Calculated properties

1. Ti6VCrMn8 (I4/mmm): HSE unit-cell volume (Z = 2) 395.4 Å³
2. BaPdSi3 (I4mm): GGA-PBEsol volume of the unit cell 192.6 Å³, number of formula units Z 2
3. Ni2AlSiGe2 (P1): HSE unit cell volume 164.9 Å³, number of formula units Z 2
4. SnSi7 (P-4m2): PET-OMAD-S (machine-learned potential) conventional cell volume 172.6 Å³, number of atoms in the cell 8, volume per atom 21.58 Å³